Calculated properties

rhombohedral LaFeO<sub>3</sub> in R-3c, no. 167 was studied in revPBE, where its total moment μ<sub>tot</sub> equals 0.00 μB per formula unit.

Within AM05, FeIr<sub>2</sub>Sn<sub>3</sub> in Cmmm, no. 65 (remark: another spin order may be lower) is found to have a total moment μ<sub>tot</sub> of 1.68 μB per formula unit.

PbTi<sub>3</sub>O<sub>7</sub> in P2<sub>1</sub>/m, no. 11 was studied in HSE06, where its total moment μ<sub>tot</sub> equals 0.00 μB per formula unit.

PaRu3 in Pm-3m was studied in PBE, where its total moment μ<sub>tot</sub> equals 0.00 μB per formula unit.

Within r2SCAN, AgBiS<sub>2</sub> in I4<sub>1</sub>/amd, no. 141 is found to have a total moment μ<sub>tot</sub> of 0.00 μB per formula unit.

Within r2SCAN, LaMoGa in Cmcm, no. 63 (remark: the magnetic order is undecided) is found to have a total moment μ<sub>tot</sub> of 0.14 μB per formula unit.

Within r²SCAN+rVV10, Pb3GeTe4 in Pm-3m is found to have a total moment μ<sub>tot</sub> of 0.00 μB per formula unit.

Ba2MoN3 in P-1 was studied in r2SCAN, where its total moment μ<sub>tot</sub> equals 0.00 μB per formula unit.